[r²SCAN] CaMo2Ge2C (No. 123): average atomic basin volume of calcium from Bader analysis = 13.4 Å3, average atomic basin volume of molybdenum from Bader analysis = 15.4 Å3, average atomic basin volume of germanium from Bader analysis = 21.5 Å3, average atomic basin volume of carbon from Bader analysis = 12.2 Å3
[r2SCAN+rVV10 with HSE06 band edges] Fm-3m NdSb(100) on P42/mnm SnO2(100) (remark: this method failed a lab check: a barrier's change between two metals on one substrate; 4f levels left out): Schottky barrier to the conduction band = -0.569 eV, Schottky barrier to the valence band = 3.42 eV
[r2SCAN+U] Cs2NaVF6 (C2/m): average vibrational frequency of the cesium atoms = 66 1/cm, average vibrational frequency of the sodium atoms = 209 1/cm, average vibrational frequency of the vanadium atoms = 323 1/cm, average vibrational frequency of the fluorine atoms = 250 1/cm
[r2SCAN+rVV10] Gd6CoTe2 (No. 189): formation energy per atom = -0.7 eV atom⁻¹
[r2SCAN+rVV10] a-In11Ge44Te19Se26 (at.%) (remark: a learned potential made the glass; this method failed its lab check; its conductivities tend to be low): κAF at 600 K = 0.200 W/mK
[r²SCAN] Ni2Pd8Zn (No. 12): mean Bader effective charge QB of Ni = 0.38 e, mean Bader effective charge QB of Pd = -0.17 e, mean Bader effective charge QB of Zn = 0.56 e
[HSE06] CaIn2S4 (Cmcm): calculated min. direct gap = 1.88 eV, calculated band gap with SOC = 1.69 eV; vs measured: CaIn2S4 (Fd-3m): band gap = 1.98 eV
[r²SCAN] TiSnO4 (No. 35): formation energy per atom = -2.6 eV atom⁻¹
[r2SCAN+SOC] InGaTe3 (No. 9), free holes (remark: The undoped crystal's own electrons and holes change the coefficient by 10 μV/K or more up to 10¹⁸ per cm³ at 900 K, and the second set's often at heavier doping and lower temperature too. Those values hang on the gap, and on giving electrons and holes the same relaxation time. r2SCAN usually makes a gap too narrow. HSE06 gives these bands a gap of 1.18 eV): thermoelectric power at 300 K and a carrier density of 1e+18 cm⁻³ = 380 μV/K, thermoelectric power at 300 K and a carrier density of 1e+19 cm⁻³ = 199 μV/K, thermoelectric power at 300 K and a carrier density of 1e+20 cm⁻³ = 80 μV/K, thermoelectric power at 300 K and a carrier density of 1e+21 cm⁻³ = 35 μV/K
[r²SCAN] NaTlSnF6 (No. 149): n(Tl 6s) per atom summed over filled states = 1.9, VBM-referenced center of mass of the occupied Tl 6s partial DOS = -1.25 eV, n(Tl 6p) per atom summed over filled states = 0.3, VBM-referenced center of mass of the occupied Tl 6p partial DOS = -2.92 eV, n(Sn 5s) per atom summed over filled states = 0.5, VBM-referenced center of mass of the occupied Sn 5s partial DOS = -6.49 eV
[HSE06] chromium(III) sulphate (Cr2(SO4)3) (No. 148), (0001) slab, terminated by CrO3 over 3 O, from the bulk band edges: VBM depth below vacuum = 9.3 eV
[r2SCAN+D4] Po2Bi2S, sheet: VBM depth below vacuum = 5.1 eV
[r2SCAN+rVV10] C8H14CuO12 (No. 4): energy above the convex hull = 110 meV per atom, cohesive energy per atom = 4.62 eV atom⁻¹, volumetric mass density = 2.03 g/cm^3
[r2SCAN+rVV10] C16H10CdN4O4S2 (P-1): V/N = 11 Å3/atom
[r²SCAN] Eu2HoTaO6 (P21/c): V/N = 14 Å3/atom
[r²SCAN] V3Ni (Pm-3n), Pb substituting for Ni, 1 in 8: length of lattice vector a = 4.685 Å, average bond length at the dopant site (12 nearest neighbors) = 2.730 Å, lattice volume change on a per-atom basis = 3.263 %
[HSE06] chalcopyrite cadmium silicon diphosphide, [110] axis strained uniaxially by -1.6%: calculated electronic band gap = 2.1 eV; vs measured: unstrained CdSiP2 (I-42d): band gap = 2.1 eV (single crystal)
[PBEsol] chromium diarsenide (CrAs2) (No. 34), at p = 2.5 GPa: total magnetic moment per atom = 0.0 μB/atom
[SevenNet-l3i5 (machine-learned potential)] SnCd3SSe3 (R3m), at 1.5 GPa: lowest optical-branch frequency at the BZ center (negative for an imaginary mode) = 43.18 1/cm
[PBEsol] TlMnAsI6 (No. 149), (11-20) slab, 14.6 Å slab: mean NN distance = 2.792 Å, film thickness t from the outermost nuclear positions = 13.99 Å, shortest interatomic distance = 2.632 Å
[rVV10] titanium disulphide (TiS2) (No. 8): length of lattice vector a = 5.841 Å, lattice parameter b = 3.372 Å, c lattice constant = 6.271 Å, volumetric mass density = 3.163 g/cm^3, mean NN distance = 2.460 Å, mean separation ⟨d⟩ between sulfur and its 3 closest neighbors = 2.464 Å; vs measured: TiS2 (C6, P-3m1): density = 3.27 g/cm³
[HSE06] SrSiO3 (P212121): calculated electronic band gap = 6.5 eV
[r²SCAN] OsSe2 (Pa-3): 400–700 nm absorption cross section per volume of a sphere in water in the small-particle limit = 4.9 μm²/μm³, 700–1350 nm absorption cross section per volume of a sphere in water in the small-particle limit = 0.39 μm²/μm³
[r²SCAN] Ba6Sr (No. 166): d ln μ/d ln V of the magnetic moment μ = 0.35, bulk modulus B = 8.9 GPa